{"compound": "Mg2VRh5B2", "space_group": "P4/mbm", "method": "PBEsol", "remark": "the magnetic order is undecided", "maximum atomic magnetic moment μ_max [Bohr magnetons]": 0.38, "saturation magnetisation μ_0M_s [T]": 0.00, "absolute value of the spin polarization at EF [%]": 0.00, "magnetic energy difference ΔE = E_other − EFM (lowest-energy other order) [meV per magnetic atom]": -2}
{"compound": "scandium cobalt hydride (Sc2Co4H)", "space_group": "#160", "method": "r2SCAN", "maximum atomic magnetic moment μ_max [Bohr magnetons]": 1.57, "saturation magnetisation μ_0M_s [T]": 0.53, "absolute value of the spin polarization at EF [%]": 22, "magnetic energy difference ΔE = E_other − EFM (lowest-energy other order) [meV per magnetic atom]": 43}
{"compound": "ZnScMoS4", "space_group": "Imma", "method": "r2SCAN", "maximum atomic magnetic moment μ_max [Bohr magnetons]": 1.85, "saturation magnetisation μ_0M_s [T]": 0.00, "magnetic energy difference ΔE = E_other − EFM (lowest-energy other order) [meV per magnetic atom]": -107}